crystal, space group, method, result
As2Sc5Se2, Cmce, r2SCAN meta-GGA, energy above hull (E_hull) 132 meV/atom; cohesive energy (E_coh) 4.88 eV atom⁻¹; N(EF) 0.59 per eV per atom; γ_bare 12.42 mJ/(mol K²); calculated density 5.00 g/cm3
Ba8Au3N, C222, r2SCAN meta-GGA, energy above hull (E_hull) 40 meV/atom; cohesive energy (E_coh) 3.14 eV atom⁻¹; N(EF) 0.66 per eV per atom; γ_bare 18.6 mJ/(mol K²); calculated density 5.14 g/cm3; E_form (SOC) -0.528 eV atom⁻¹
Pd2RuY4, R-3m, r2SCAN meta-GGA, energy above hull (E_hull) 62 meV/atom; cohesive energy (E_coh) 5.04 eV atom⁻¹; N(EF) 0.51 per eV per atom; γ_bare 8.40 mJ/(mol K²); calculated density 6.77 g/cm3
TbS, Fm-3m, r2SCAN meta-GGA, 50 K vibrational entropy 8.8 J/(mol K); 100 K vibrational entropy 24.4 J/(mol K); 200 K vibrational entropy 49.6 J/(mol K); 298 K vibrational entropy 67.2 J/(mol K); 600 K vibrational entropy 100.6 J/(mol K); 1000 K vibrational entropy 125.8 J/(mol K)